When the (10-1) Au2LaO16S4 surface in #12 (outermost layer 2 O, subsurface 2 O, 2 O and 2 S, from the bulk band edges) is calculated with r²SCAN, the surface EA is 6.3 eV.

We ran r2SCAN + SOC on B2 HfOs (remark: The undoped crystal's own electrons and holes change the coefficient by 10 μV/K or more up to 10²¹ per cm³ at 300 K, up to 10²¹ at 600 K and up to 10²¹ at 900 K, and the second set's often at heavier doping and lower temperature too. Those values hang on the overlap, and on giving electrons and holes the same relaxation time. HSE06 gives these bands no gap) and found that its Seebeck coefficient at zero doping and T = 300 K is 4 μV/K, its Seebeck coefficient at zero doping and T = 600 K is 9 μV/K and its Seebeck coefficient at zero doping and T = 900 K is 14 μV/K.

We ran r2SCAN+rVV10 on the (111) surface of GaSbS3 in Pnma (ending in S over Sb, S and S) and found that its specific surface energy is 0.4 J m⁻².

When Ni2SnTe in #187 is calculated with r²SCAN, the real part of the dielectric constant at a wavelength of 633 nm is 0.99 and the imaginary part of the relative permittivity at 633 nm is 16.

When YTaO4 (yttrium tantalate) in #36 (uniaxial [001] strain of +3%) is calculated with r²SCAN, the a is 3.831 Å, the cell length b is 14.97 Å, the unit-cell parameter c is 5.576 Å, the density is 6.935 g/cm3, the average nearest-neighbour interatomic distance is 2.004 Å and the minimum first-shell coordination distance d_min of Ta is 1.874 Å. In the lab, unstrained YTaO4 (phase not stated) shows a density of 7.5 g/cm³ (Nb-activated phosphor).

When Ti4Al3 in P6/mmm (+1.5% shear strain between [1-100] and [0001]) is calculated with HISS, the lowest zone-center optical phonon frequency (negative if imaginary) is 155.6 1/cm.

When holes in YBi(AsO4)2 in I-4m2 is calculated with HSE06 + SOC, the maximum PF/τ at 300 K is 15 ×10¹⁰ W/(m K² s), the maximum PF/τ at 600 K is 31 ×10¹⁰ W/(m K² s) and the maximum PF/τ at 900 K is 44 ×10¹⁰ W/(m K² s).

We ran r2SCAN with HSE06 band edges on Ta3Cr on amorphous Al2O3 (remark: a learned potential made the glass; doubtful) and found that its barrier height ΦBp is 4.618 eV.

When AlHO4Sr3 in #140 is calculated with PBEsol, at the ground state's structure, the estimated depth of the Ce³⁺ 5d level below the conduction band edge is 1.12 eV.

We ran AM05 on Pt5Rh in #12 (remark: doubtful: it includes the strain energy of another functional's geometry) and found that its ΔHf is 0.0 eV atom⁻¹.

We ran r2SCAN+rVV10 with HSE06 band edges on an Ag vacancy (VAg) in chalcopyrite silver indium telluride (growth conditions most conducive to defect formation) and found that its E_form (EF at midgap) is 0.07 eV.

When Al2AsBi in #21 is calculated with PET-OMat-S (machine-learned potential), the B0 is 49 GPa.

When AuGe4Na3 in #59 is calculated with r²SCAN, the L* (CIELAB colour) is 70, the CIELAB red-green coordinate a* is 4, the CIELAB b* is -3 and the CIELAB chroma is 5.

When CoO8PbTc2 in #12 is calculated with HSE, the size of the largest magnetic moment inside any cobalt atomic sphere is 2.55 Bohr magnetons and the size of the largest magnetic moment inside any technetium atomic sphere is 0.40 Bohr magnetons.

We ran r²SCAN on CuLiS3U in #63 and found that its dNN(Cu–S) is 2.27 Å, its dNN(U–S) is 2.71 Å and its dNN(Li–S) is 2.84 Å.

We ran r2SCAN+rVV10 on Br2HfN2Ti in #25 and found that its electron effective mass along [100] is 0.32 m₀ and its conduction-band effective mass along b is 0.41 m₀.

We ran r²SCAN on AgPtZn2 in #47 and found that its real part of the dielectric constant at a wavelength of 633 nm is -11 and its imaginary part of the relative permittivity at 633 nm is 5.6.

We ran r²SCAN on Nb2Rh9Sc in #123 and found that its B0 is 244 GPa.

We ran r²SCAN on Cu2La in #191 and found that its ρλ along the worst axis is 15.8 ×10⁻¹⁶ Ω m².

We ran HSE on Co3N (tricobalt nitride) in #182 and found that its average DOS within approximately ±0.2 eV of the Fermi level is 0.094 states/eV per atom, its spin polarisation of the electronic states near the Fermi level is 35.78 % and its highest spin magnetic moment among all atomic sites is 1.476 Bohr magnetons.

We ran HSE06 + SOC on electrons in AgIn3Se5 in P1 and found that its maximum PF/τ at 300 K is 1.4 ×10¹⁰ W/(m K² s), its maximum PF/τ at 600 K is 3.9 ×10¹⁰ W/(m K² s) and its maximum PF/τ at 900 K is 6.9 ×10¹⁰ W/(m K² s).

When AsCuGeSe in #160 is calculated with r²SCAN, the ΔHf is -0.2 eV atom⁻¹.

When AlCNSi in #156 is calculated with r²SCAN, the a is 3.089 Å, the unit-cell parameter c is 5.020 Å, the density is 3.245 g/cm3, the average nearest-neighbour interatomic distance is 1.846 Å, the minimum first-shell coordination distance d_min of Si is 1.809 Å and the maximum first-shell Si–neighbour separation r_max is 1.870 Å.

When Al2BLaRu2 in #123 is calculated with r²SCAN, the intrinsic resistivity at 300 K is 28 micro-ohm cm.